Computed values

DFT (r2SCAN) predicts that NaIr2Si2 (P4/nmm, No. 129) has a cell volume (10 atoms) of 161.9 Å³.
DFT (r2SCAN) predicts that MgTa (P4/nmm, No. 129) has a cell volume of 814.0 Å³ and a number of formula units Z of 20.
r2SCAN+SOC predicts that TaWMo2 (Immm, No. 71) has a cell volume (Z = 2) of 129.7 Å³ and a volume per atom of 16.21 Å³.
r2SCAN+rVV10 gives In4TeSe3 (R3m) a cell volume (hexagonal axes, 48 atoms) of 1498 Å³ and a volume per atom of 31.20 Å³.
r2SCAN+rVV10 gives C11H19N3O3 (P1, No. 1) a cell volume of 296.3 Å³ and a number of formula units Z of 1.
hybrid DFT (HSE06) gives Fr2CuAgS4 (Amm2) a cell volume (Z = 2) of 618.0 Å³.
r2SCAN+rVV10 predicts that Gd2SiCl2 (P-3m1, No. 164) has a cell volume of 133.4 Å³, a number of formula units Z of 1 and a volume per atom of 26.68 Å³.
hybrid DFT (HSE06) gives Y-124 (Y-124) a cell volume (Z = 2) of 409.2 Å³.
hybrid DFT (HSE06) predicts that SnSi4GeC4 (Cm, No. 8) has a cell volume of 259.3 Å³ and a number of formula units Z of 2.
rigid-ion Morse (force field) predicts that SnGeSi2O8 (Pm) has a cell volume (12 atoms) of 113.5 Å³.
r2SCAN+U predicts that LiFe2O3 (P-1, No. 2) has a cell volume (12 atoms) of 110.9 Å³.
PBE+D3(BJ) predicts that In4P3Cl3 (P-1, No. 2) has a cell volume of 245.4 Å³ and a number of formula units Z of 1.
r2SCAN+rVV10 predicts that AgNiAu3Sn (R3m, No. 160) has a cell volume (hexagonal axes, Z = 3) of 320.0 Å³ and a volume per atom of 17.78 Å³.
DFT (r2SCAN) gives CoGa4 (R-3m, No. 166) a cell volume (hexagonal axes) of 248.4 Å³, a number of atoms in the cell of 15 and a volume per atom of 16.56 Å³.
DFT-PBE gives rutile hafnium(IV) oxide (P42/mnm, No. 136) a cell volume of 75.17 Å³ and a number of formula units Z of 2.
DFT (LDA) predicts that YSc2N3 (P21/m, No. 11) has a cell volume (Z = 2) of 143.3 Å³.